With PET-OMat-S (machine-learned potential), we obtain for InGa2B2As5 in R3m a lowest ω_opt(Γ) (< 0 if imaginary) of 36.99 cm⁻¹.
With GGA-PBEsol, we obtain for InAl2P2Sb in Cm a lowest ω_opt(Γ) (< 0 if imaginary) of 64.16 cm⁻¹.
With r²SCAN, we obtain for In2Ga2As3Sb in P3m1 a lowest ω_opt(Γ) (< 0 if imaginary) of 30.72 cm⁻¹.
Calculations on Ag2Se (disilver selenide) in No. 164 with vdW-DF-cx (remark: doubtful: it relaxed to a cell whose proportions differ from the given one's by over 8%) yield a lowest ω_opt(Γ) (< 0 if imaginary) of 59.44 cm⁻¹.
With HSE, we obtain for Ti2InP in No. 194 a lowest ω_opt(Γ) (< 0 if imaginary) of 65.00 cm⁻¹.
With HISS, we obtain for FeSi (iron monosilicide) in No. 191 (keeping the FeGe lattice) (remark: doubtful) a lowest ω_opt(Γ) (< 0 if imaginary) of 144.0 cm⁻¹.
With vdW-DF3-opt2, we obtain for NaZn2AlS4 in No. 121 a lowest ω_opt(Γ) (< 0 if imaginary) of 82.85 cm⁻¹.
With PBEsol+D4, we obtain for CsHSe in No. 11 a lowest ω_opt(Γ) (< 0 if imaginary) of 17.00 cm⁻¹, a one-third of the trace of the high-frequency dielectric tensor of 3.294 and a zero-frequency electronic refractive index (directional average) of 1.815.
With HSE06+D3, we obtain for ZrTeHBr in R3m a lowest ω_opt(Γ) (< 0 if imaginary) of 108.8 cm⁻¹.
Calculations on InLuZn in P-62m with GGA-PBEsol yield a lowest ω_opt(Γ) (< 0 if imaginary) of 79.83 cm⁻¹.
With GGA-PBEsol, we obtain for Tl2HSI in P4mm a lowest ω_opt(Γ) (< 0 if imaginary) of -126.9 cm⁻¹.
Calculations on ordered SrCdSi0.5Ge0.5 in No. 99 (keeping the Sr2Mg2SiGe lattice) with r²SCAN yield a lowest ω_opt(Γ) (< 0 if imaginary) of 81.94 cm⁻¹.
Calculations on Zr3SeS5 in No. 146 ((0001) plane strained biaxially by +1%) with rVV10 yield a lowest ω_opt(Γ) (< 0 if imaginary) of 58.41 cm⁻¹.
With PET-OMAD-S (machine-learned potential), we obtain for stannite Cu2CdSiTe4 in No. 121 ((001) plane strained biaxially by +0.5%) a lowest ω_opt(Γ) (< 0 if imaginary) of 40.91 cm⁻¹.
With BEEF-vdW, we obtain for LiSr2AgAs2 in No. 187 a lowest ω_opt(Γ) (< 0 if imaginary) of 49.20 cm⁻¹.
With HSE, we obtain for ordered MgSnP1.5As0.5 in No. 5 a lowest ω_opt(Γ) (< 0 if imaginary) of 84.29 cm⁻¹.